[r2SCAN meta-GGA] orthorhombic Cr2W3VB4 (#38): perceptual lightness L* = 79, CIELAB a* = -2, b* coordinate in CIELAB colour space = 1, chroma in the CIE L*a*b* colour space = 2
[r2SCAN meta-GGA] tetragonal ScMg2CBi (#123): perceptual lightness L* = 77, CIELAB a* = -2, b* coordinate in CIELAB colour space = 0.00, chroma in the CIE L*a*b* colour space = 2
[r2SCAN meta-GGA] rhombohedral AuNbTaC (#160): perceptual lightness L* = 76, CIELAB a* = 2, b* coordinate in CIELAB colour space = 3, chroma in the CIE L*a*b* colour space = 3
[r2SCAN meta-GGA] tetragonal RhRu3Y2Si4 (#115): perceptual lightness L* = 75, CIELAB a* = -4, b* coordinate in CIELAB colour space = 6, chroma in the CIE L*a*b* colour space = 7
[r2SCAN meta-GGA] trigonal AlMoSi (#153): perceptual lightness L* = 71, CIELAB a* = 1, b* coordinate in CIELAB colour space = -1, chroma in the CIE L*a*b* colour space = 1
[r2SCAN meta-GGA] Sc3Pt4Al (P4/mmm): perceptual lightness L* = 79, CIELAB a* = -4, b* coordinate in CIELAB colour space = 19, chroma in the CIE L*a*b* colour space = 20
[r2SCAN meta-GGA] trigonal Pd12La2Si7 (#147): perceptual lightness L* = 76, CIELAB a* = 1, b* coordinate in CIELAB colour space = 4, chroma in the CIE L*a*b* colour space = 4
[r2SCAN meta-GGA] tetragonal Ru2Y2La (#127): perceptual lightness L* = 80, CIELAB a* = 1, b* coordinate in CIELAB colour space = 0.00, chroma in the CIE L*a*b* colour space = 1
[r2SCAN meta-GGA] monoclinic Zn4Pd2Mg3 (#12): perceptual lightness L* = 87, CIELAB a* = -1, b* coordinate in CIELAB colour space = 7, chroma in the CIE L*a*b* colour space = 7
[r2SCAN meta-GGA] monoclinic Ag4Ba3Ge2 (#12): perceptual lightness L* = 78, CIELAB a* = -2, b* coordinate in CIELAB colour space = 22, chroma in the CIE L*a*b* colour space = 22
[r2SCAN meta-GGA] WRu5Ga4 (P4/mmm): perceptual lightness L* = 75, CIELAB a* = -3, b* coordinate in CIELAB colour space = 1, chroma in the CIE L*a*b* colour space = 3
[r2SCAN meta-GGA] rhombohedral Cu15Rh2Y2 (#166): perceptual lightness L* = 84, CIELAB a* = 1, b* coordinate in CIELAB colour space = 2, chroma in the CIE L*a*b* colour space = 2